Crystal & Space group & Case & Method & Remark & E$_{f}$ [eV per atom] \\
\hline
InTl$_{3}$Ba$_{4}$As$_{4}$ & Cm & - & PBEsol+D3(BJ) & doubtful: it includes the strain energy of another functional's geometry & -0.8 \\
Rb2KCu3Sb2 & R-3m & - & HSE06 & - & -0.3 \\
Mo$_{3}$TiTa & I4mm & - & r2SCAN & - & -0.1 \\
double perovskite EuBa$_{2}$SbO$_{6}$ & - & - & HSEsol & - & -2.7 \\
Nb$_{2}$Hf$_{2}$C$_{2}$SeS & P-6m2 & 1 + 1 superlattice & PET-OMAD-S (machine-learned potential) & - & -1.1 \\
Sn7SBr12 & R-3 & - & r2SCAN+rVV10 & - & -0.7 \\
Co$_{2}$FeGd$_{2}$ & Immm & - & r2SCAN & - & -0.1 \\
V$_{4}$SiS$_{8}$ & F-43m & - & rMS-RPBEl & doubtful: it includes the strain energy of another functional's geometry & -0.8 \\
Al$_{2}$W$_{5}$V & P-4m2 & - & r2SCAN & - & -0.1 \\
Ge$_2$Si$_2$TaZr & C2/m & - & AM05 & doubtful: it includes the strain energy of another functional's geometry & -0.4 \\
Mn$_{3}$GeN & Cmcm & - & r2SCAN & - & -0.4 \\
Ba5V2.5Co2.5O14 & C2/m & random alloy & r2SCAN+U & - & -2.5 \\
Sn$_{3}$InIr$_{4}$Sr$_{2}$ & P-4m2 & - & r2SCAN & - & -0.5 \\
SnCu$_{2}$F$_{8}$ & C2/m & - & r2SCAN+U & - & -2.2 \\
IrFe$_{3}$U$_{2}$P$_{4}$ & P-4m2 & - & r2SCAN & - & -0.7 \\
Ag$_{2}$BeCl$_{4}$ & I-42m, tetragonal & - & r2SCAN+rVV10 & - & -1.1 \\